Computed values

1. GaInO4Zn (P2/m, no. 10), defect pair of a Ga-on-Zn antisite defect and Sn at the In position (GaZn–SnIn), ordered mixed crystal: HSE06 binding energy (positive if they attract) (Ga_Zn(+1) + Sn_In(+1) → Ga_Zn–Sn_In(+2)) -0.33 eV
2. HfO2 (Pca21, no. 29), defect pair of F at the O position and Mg at the Hf position (FO–MgHf): HSE06 binding energy (positive if they attract) (Fermi level at mid-gap) 0.92 eV
3. ordered Hf0.5Zr0.5O2 (Pc, no. 7), defect pair of Al at the Hf position and Al at the Hf position (AlHf–AlHf), ordered mixed crystal: PBE0 (remark: the host may rearrange around Al_Hf–Al_Hf(0)) binding energy (positive if they attract) (Al_Hf(0) + Al_Hf(0) → Al_Hf–Al_Hf(0)) 1.45 eV